{"compound": "Si6ON7", "space_group": "P1", "system": "dopants close together", "method": "GGA-PBE", "pair binding energy (negative = bound) [eV]": -1.595}